We ran PBEsol+DMFT on ZrMnZn3Cu in R3m and found that its max. long-lived d moment (PM state) is 2.530 Bohr magnetons and its max. instantaneous d moment is 2.989 Bohr magnetons. When CsScIn₂I₆ (cesium scandium indium iodide) in #146 is calculated with r2SCAN+rVV10, the mean Bader effective charge QB of Cs is 0.84 e, the mean Bader effective charge QB of Sc is 1.80 e, the mean Bader effective charge QB of In is 0.64 e and the mean Bader effective charge QB of I is -0.65 e. We ran DFT (PBEsol) on Ti₃Al (trititanium aluminide) in #194 (wavelength: 633, thickness: 10) and found that its CIE b* is -2, its C* (CIE L*C*h) is 2, its flat-surface absorptance averaged over the solar spectrum is 39 %, its luminous transmittance in daylight (10 nm film) is 17 %, its energy width of the hyperbolic regime is 0.00 eV and its reflectance contrast between polarisations at 633 nm is 0 points. When Mg4GaAl in Amm2 is calculated with r2SCAN meta-GGA, the magnitude of e²qQ/h at the Al site is 2.71 MHz and the highest Al NQR frequency is 0.729 MHz. We ran DFT (PBEsol) on LaFeIrGa2 in I-4m2 and found that its computed band gap is 0.00 eV. We ran DFT (PBEsol) on BeCdZn₃Se₅ (beryllium cadmium zinc selenide) in #44 and found that its min. optical phonon freq. at Γ (imag. as negative) is 39.85 1/cm. We ran r2SCAN meta-GGA on the (0001) surface of Ta₃GaC₂ (tantalum gallium carbide) in #194 (Ga-terminated, with Ta beneath) and found that its E_vac − EF is 4.37 eV. We ran r2SCAN meta-GGA on CaNi₆Ge₄ (calcium nickel germanide) in #187 and found that its G-modulus is 57 GPa and its E-modulus is 153 GPa. We ran r2SCAN meta-GGA on the Y-Cu-Au-Ga compound Y₂Cu₃AuGa₄ in #115 and found that its Ga 4s orbital occupancy per atom is 1.2, its band center ε_4s − EF of occupied Ga states is -6.76 eV, its Ga 4p orbital occupancy per atom is 2.5 and its band center ε_4p − EF of occupied Ga states is -2.97 eV. We ran r2SCAN meta-GGA on Pd3Ag13 in Amm2 and found that its DOS(EF) is 0.27 per eV per atom. When a Ge_Si center (site 2 of 3) in Y₂RuIr₃Si₄ (yttrium ruthenium iridium silicide) in #115 (1 out of 16) is calculated with rMS-RPBEl, the density of states within about 0.4 eV of the Fermi energy is 0.484 states/eV per atom. We ran r2SCAN with spin–orbit coupling on CsNaTl₂Br₈ (cesium sodium thallium bromide) in #82 and found that its r2SCAN-calculated gap including spin-orbit effects is 1.84 eV. We ran r2SCAN+rVV10 on Tl₂MgSn₂S₆ (thallium magnesium tin sulfide) in #12 and found that its average Bader volume of Tl is 30.3 Å³, its average Bader volume of Mg is 5.8 Å³, its average Bader volume of Sn is 14.5 Å³ and its average Bader volume of S is 28.5 Å³. When SrPd2Sn2 in P4/nmm is calculated with MS2, the computed band gap is 0.00 eV. We ran AM05 on chalcopyrite zinc germanium arsenide and found that its computed smallest direct gap is 0.19 eV. In experiments on it, the band gap is 1.15 eV (chalcopyrite, 300 K). We ran DFT-LDA on Hf₂Ge (hafnium germanide) in #140 and found that its atomic volume is 18.3 Å^3/atom. When Te in dilute solid solution in Ta-W compound Ta₃W in #71 is calculated with r2SCAN meta-GGA, the E_sol(Te_W) is 0.69 eV, the enthalpy of solution of Te substituting for W at the solubility limit is 1.50 eV and the misfit volume of substitutional tellurium on the tungsten sublattice is 4.9 Å³. When Cs₃KCu₂Cl₆ (cesium potassium copper chloride) in #164 is calculated with r2SCAN+rVV10, the distance between the nearest copper and chlorine atoms is 2.19 Å, the distance between the nearest potassium and chlorine atoms is 2.97 Å, the distance between the nearest cesium and chlorine atoms is 3.40 Å and the distance between the nearest cesium and copper atoms is 3.48 Å. We ran r2SCAN meta-GGA on CsSb2F7 in C2/c and found that its mh* (3° from c) is 2.8 m_e, its m*h,b is 8.8 m_e and its mh at 3° to the (100) plane normal is 24 m_e. When the (101̄1) surface of Mn₄GaSb (manganese gallium antimonide) in #187 is calculated with r2SCAN meta-GGA, the surface energy γ is 1.02 J/m2. When Sr3Ag2O4Br2 in I4/mmm is calculated with r2SCAN+rVV10, the distance between the nearest silver and oxygen atoms is 2.10 Å, the distance between the nearest strontium and oxygen atoms is 2.66 Å and the distance between the nearest silver and bromine atoms is 3.08 Å. When the Pt-Cu-Al compound Pt₂Cu₅Al in #55 is calculated with r2SCAN meta-GGA, the Vzz at the Al nucleus is 2.65 ×10²¹ V/m², the Al-site field-gradient asymmetry parameter is 0.09, the magnitude of e²qQ/h at the Al site is 9.40 MHz and the highest Al NQR frequency is 2.81 MHz. We ran HSE06 hybrid DFT on YbHgO₂ (ytterbium mercury oxide) in #166 and found that its maximum absolute local magnetic moment on Yb (atomic-sphere integration) is 0.97 Bohr magnetons. When ScInF4 in C2/c is calculated with r2SCAN meta-GGA, the elastic stiffness C11 is 58.8 GPa, the elastic stiffness C12 is 11.2 GPa, the elastic stiffness C13 is 16.2 GPa, the elastic stiffness C22 is 43.3 GPa, the elastic stiffness C23 is 18.5 GPa and the elastic stiffness C33 is 46.9 GPa. We ran r2SCAN+rVV10 on Rb₂Mg₂InBr₇ (rubidium magnesium indium bromide) in #139 and found that its Vzz at the Rb nucleus is -1.14 ×10²¹ V/m², its Rb-site field-gradient asymmetry parameter is 0.00, its magnitude of e²qQ/h at the Rb site is 3.67 MHz, its highest Rb NQR frequency is 1.83 MHz, its Vzz at the Mg nucleus is -0.29 ×10²¹ V/m² and its Mg-site field-gradient asymmetry parameter is 0.00. We ran DFT (PBEsol) on the La-Y-Al compound LaYAl₂ in #123 and found that its atomic volume is 24.5 Å^3/atom. When Tl2Ti(IO3)6 in R-3 is calculated with r2SCAN meta-GGA, the G-modulus is 20.8 GPa, the E-modulus is 50.7 GPa, the transverse contraction ratio is 0.22, the volumetric mass density is 5.76 g/cm^3, the K is 29.4 GPa and the universal anisotropy is 0.51. When KGaSn₂F₈ (potassium gallium tin fluoride) in #2 is calculated with HSE06 hybrid DFT, the computed smallest direct gap is 4.92 eV, the computed energy gap including spin-orbit interaction is 4.80 eV and the computed minimum direct band gap with spin-orbit coupling is 4.90 eV. When B₅PAs₂Sb₂ in #119 is calculated with SCAN, the computed band gap is 0.78 eV. When HfNiP (hafnium nickel phosphide) in #187 is calculated with r2SCAN meta-GGA, the average Bader volume of Hf is 13.0 Å³, the average Bader volume of Ni is 13.1 Å³ and the average Bader volume of P is 16.9 Å³. When Ga₃Al₂As₄Sb in #160 is calculated with HSE06 hybrid DFT, the computed band gap is 0.67 eV. We ran r2SCAN meta-GGA on Ca₂PdAs (calcium palladium arsenide) in #11 and found that its intensity reflection coefficient at 450 nm is 40 %, its intensity reflection coefficient at 550 nm is 45 %, its intensity reflection coefficient at 633 nm is 40 % and its intensity reflection coefficient at 650 nm is 40 %.